Simulation summary

| formula | space group | theory | E_above_hull [meV/atom] | cohesion energy [eV per atom] | total DOS at the Fermi energy [per eV per atom] | unrenormalised electronic heat capacity coefficient [mJ/(mol K²)] | D_calc [g/cm^3] | formation energy E_f calculated with spin–orbit coupling (SOC) [eV per atom] |
|---|---|---|---|---|---|---|---|---|
| Mg6Au5Ge | Cmmm | DFT-r2SCAN | 43 | 3.11 | 0.29 | 8.2 | 9.41 | -0.515 |